Computed values

| Compound | Space group | System | Theory | Remark | Result |
|---|---|---|---|---|---|
| AgTaS3 | No. 63 | S vacancy (V_S), 8f site at (0, 0.33, 0.57), most favorable growth conditions for the defect | r2SCAN with HSE06 band edges | further charges may be stable | defect formation energy at the valence band maximum (q = +2) 0.46 eV; defect formation energy at the valence band maximum (q = +1) 0.74 eV; defect formation energy at the valence band maximum (q = 0) 1.10 eV |
| Mg2P2Se6 | No. 148 | Br replacing Se (Br_Se), in the growth limit that most favours this defect | r2SCAN+rVV10 with HSE06 band edges | - | defect formation energy at the valence band maximum (q = +1) 0.09 eV; defect formation energy at the valence band maximum (q = 0) 1.35 eV; defect formation energy at the valence band maximum (q = -1) 2.93 eV |
| Ba5Sb4 | Cmce | Se on Sb's site, site 8d at 0.2 0 0, in the growth that favours it most | r2SCAN+rVV10 with HSE06 band edges | - | defect formation energy at the valence band maximum (q = +1) -0.02 eV; defect formation energy at the valence band maximum (q = 0) 0.33 eV; defect formation energy at the valence band maximum (q = -1) 0.77 eV |
| Cu3PSe4 | I-42m | Cu vacancy, site 2a at 0 0 0, in the growth that favours it most | r2SCAN with HSE06 band edges | - | defect formation energy at the valence band maximum (q = 0) 0.19 eV; defect formation energy at the valence band maximum (q = -1) 0.22 eV |
| Sc3In3ZrSe8 | No. 166 | Sc-on-In antisite defect (Sc_In), in the growth limit that most favours this defect | r2SCAN+rVV10 with HSE06 band edges | further charges may be stable | defect formation energy at the valence band maximum (q = +2) 2.18 eV; defect formation energy at the valence band maximum (q = +1) 2.00 eV |
| Na2HgO2 | No. 139 | Hg-on-Na antisite defect (Hg_Na), in the growth limit that most favours this defect | r2SCAN with HSE06 band edges | - | defect formation energy at the valence band maximum (q = -1) 3.85 eV |
| Ca2Ta2O7 | No. 12 | Ca vacancy (V_Ca), in the growth limit that most favours this defect | r2SCAN with HSE06 band edges | - | defect formation energy at the valence band maximum (q = +4) 2.80 eV; defect formation energy at the valence band maximum (q = +3) 2.71 eV; defect formation energy at the valence band maximum (q = +1) 4.03 eV; defect formation energy at the valence band maximum (q = -1) 6.59 eV; defect formation energy at the valence band maximum (q = -2) 8.56 eV |
| MgHg3Te4 | No. 215 | H in an interstitial position (H_i), in the growth limit that most favours this defect | r2SCAN+rVV10 with HSE06 band edges | - | defect formation energy at the valence band maximum (q = +1) 1.09 eV; defect formation energy at the valence band maximum (q = 0) 1.85 eV; defect formation energy at the valence band maximum (q = -1) 2.96 eV |
| α-B | No. 166 | B interstitial (B_i), in the growth limit that most favours this defect | r2SCAN with HSE06 band edges | further charges may be stable | defect formation energy at the valence band maximum (q = +3) 3.48 eV; defect formation energy at the valence band maximum (q = +2) 3.12 eV |
| K4SnO4 | No. 2 | H in an interstitial position (H_i), in the growth limit that most favours this defect | r2SCAN with HSE06 band edges | further charges may be stable | defect formation energy at the valence band maximum (q = +1) -1.93 eV; defect formation energy at the valence band maximum (q = -1) 4.84 eV |
| ZnTaO3F | No. 2 | H in an interstitial position (H_i), in the growth limit that most favours this defect | r2SCAN with HSE06 band edges | - | defect formation energy at the valence band maximum (q = +1) -2.52 eV; defect formation energy at the valence band maximum (q = 0) 2.41 eV; defect formation energy at the valence band maximum (q = -1) 6.26 eV |
| Al2BiSb | No. 122 | Bi vacancy (V_Bi), in the growth limit that most favours this defect | r2SCAN+rVV10 with HSE06 band edges | further charges may be stable | defect formation energy at the valence band maximum (q = -3) 5.13 eV |
| MgCd2Te3 | No. 9 | Li replacing Mg (Li_Mg), in the growth limit that most favours this defect | r2SCAN+rVV10 with HSE06 band edges | - | defect formation energy at the valence band maximum (q = +1) 1.16 eV; defect formation energy at the valence band maximum (q = 0) 1.19 eV; defect formation energy at the valence band maximum (q = -1) 1.28 eV |
| KNa2O(OH) | No. 107 | C replacing O (C_O), lattice site 2a (0 0 0.36), growth environment most favourable for its incorporation | r2SCAN with HSE06 band edges | - | defect formation energy at the valence band maximum (q = +2) 0.33 eV; defect formation energy at the valence band maximum (q = +1) 1.49 eV; defect formation energy at the valence band maximum (q = 0) 4.73 eV; defect formation energy at the valence band maximum (q = -1) 7.41 eV; defect formation energy at the valence band maximum (q = -2) 11.35 eV |
| BaSbO2Cl | No. 63 | Sn replacing Sb (Sn_Sb), in the growth limit that most favours this defect | r2SCAN with HSE06 band edges | - | defect formation energy at the valence band maximum (q = +1) 0.40 eV; defect formation energy at the valence band maximum (q = 0) 1.18 eV; defect formation energy at the valence band maximum (q = -1) 2.62 eV |
| BaLa2ZnS5 | No. 140 | Li replacing Zn (Li_Zn), in the growth limit that most favours this defect | r2SCAN with HSE06 band edges | - | defect formation energy at the valence band maximum (q = +1) 0.69 eV; defect formation energy at the valence band maximum (q = 0) 0.89 eV; defect formation energy at the valence band maximum (q = -1) 1.09 eV |
| InAlP2 | P-4m2 | O on P's site, in the growth that favours it most | r2SCAN with HSE06 band edges | further charges may be stable | defect formation energy at the valence band maximum (q = +1) 1.69 eV; defect formation energy at the valence band maximum (q = 0) 2.84 eV; defect formation energy at the valence band maximum (q = -1) 3.80 eV |
| RhSnS | P21/c | O on S's site, in the growth that favours it most | r2SCAN with HSE06 band edges | - | defect formation energy at the valence band maximum (q = 0) 2.06 eV; defect formation energy at the valence band maximum (q = -2) 3.28 eV |
| SrSc2F8 | No. 12 | F vacancy (V_F), 4i, frac. coords. 0.39 0 0.22, growth conditions minimizing the defect's E_form | r2SCAN with HSE06 band edges | - | defect formation energy at the valence band maximum (q = +1) -6.53 eV; defect formation energy at the valence band maximum (q = 0) 0.51 eV |
| Si | - | substitutional Te impurity (Te_Si), in the growth limit that most favours this defect | r2SCAN with HSE06 band edges | further charges may be stable | defect formation energy at the valence band maximum (q = +2) 0.82 eV; defect formation energy at the valence band maximum (q = +1) 1.47 eV; defect formation energy at the valence band maximum (q = 0) 2.45 eV |
| Ba3ZnON2 | No. 123 | H in an interstitial position (H_i), in the growth limit that most favours this defect | r2SCAN with HSE06 band edges | - | defect formation energy at the valence band maximum (q = -1) 2.10 eV |
| Zn2TaN3 | Cmc21 | Ta vacancy, in equilibrium with the phases into which the crystal would decompose | r2SCAN with HSE06 band edges | further charges may be stable | defect formation energy at the valence band maximum (q = +1) 3.30 eV; defect formation energy at the valence band maximum (q = 0) 5.61 eV; defect formation energy at the valence band maximum (q = -1) 8.16 eV; defect formation energy at the valence band maximum (q = -2) 11.06 eV; defect formation energy at the valence band maximum (q = -3) 13.50 eV; defect formation energy at the valence band maximum (q = -4) 16.94 eV |
| Sr2TaN3 | No. 15 | H in an interstitial position (H_i), in the growth limit that most favours this defect | r2SCAN with HSE06 band edges | - | defect formation energy at the valence band maximum (q = +1) -1.11 eV; defect formation energy at the valence band maximum (q = -1) 3.39 eV |
| Ba3Ca2Si2N6 | C2/c | Ba on Ca's site, in the growth that favours it most | r2SCAN with HSE06 band edges | - | defect formation energy at the valence band maximum (q = -1) 3.15 eV; defect formation energy at the valence band maximum (q = -2) 6.39 eV |
| chalcopyrite ZnSiAs2 | No. 122 | As-on-Zn antisite defect (As_Zn), in the growth limit that most favours this defect | r2SCAN with HSE06 band edges | - | defect formation energy at the valence band maximum (q = +3) 1.16 eV; defect formation energy at the valence band maximum (q = +2) 0.90 eV; defect formation energy at the valence band maximum (q = +1) 1.08 eV; defect formation energy at the valence band maximum (q = 0) 2.20 eV; defect formation energy at the valence band maximum (q = -1) 3.49 eV; defect formation energy at the valence band maximum (q = -2) 5.27 eV |
| MgO | - | Zr replacing Mg (Zr_Mg), in the growth limit that most favours this defect | r2SCAN with HSE06 band edges | - | defect formation energy at the valence band maximum (q = +2) -6.89 eV; defect formation energy at the valence band maximum (q = +1) -1.94 eV; defect formation energy at the valence band maximum (q = 0) 3.95 eV; defect formation energy at the valence band maximum (q = -1) 10.70 eV |
| C14H11LiO4 | No. 2 | C vacancy (V_C), 2i site, fractional coordinates 0.01, 0.29, 0.78, in equilibrium with the competing phases the host would decompose into | r2SCAN+rVV10 with HSE06 band edges | further charges may be stable | defect formation energy at the valence band maximum (q = 0) 0.55 eV; defect formation energy at the valence band maximum (q = -1) 5.45 eV |
| Ag2CdSiSe4 | No. 121 | Cd-on-Ag antisite defect (Cd_Ag), in the growth limit that most favours this defect | r2SCAN+rVV10 with HSE06 band edges | - | defect formation energy at the valence band maximum (q = +1) -0.43 eV; defect formation energy at the valence band maximum (q = 0) 0.95 eV |
| MgZn7O8 | P3m1 | Al on Zn's site, site 3d at 0.83 0.17 0.5, in the growth that favours it most | r2SCAN with HSE06 band edges | further charges may be stable | defect formation energy at the valence band maximum (q = +1) -2.41 eV |
| ErPO4 | No. 141 | O interstitial (O_i), in the growth limit that most favours this defect | r2SCAN with HSE06 band edges | - | defect formation energy at the valence band maximum (q = +1) 2.56 eV; defect formation energy at the valence band maximum (q = 0) 3.63 eV; defect formation energy at the valence band maximum (q = -1) 7.36 eV; defect formation energy at the valence band maximum (q = -2) 11.77 eV |
| Rb2Bi2(SeO3)3F2 | Cm | N on O's site, site 2a at 0.94 0 0.42, in the growth that favours it most | r2SCAN with HSE06 band edges | - | defect formation energy at the valence band maximum (q = 0) 3.98 eV; defect formation energy at the valence band maximum (q = -1) 5.48 eV |
| Cu2O3 | No. 43 | N replacing O (N_O), 16b site (0.02, 0.33, 0.12), in equilibrium with the compound's decomposition products | r2SCAN with HSE06 band edges | - | defect formation energy at the valence band maximum (q = +2) 2.56 eV; defect formation energy at the valence band maximum (q = +1) 2.40 eV; defect formation energy at the valence band maximum (q = 0) 3.31 eV |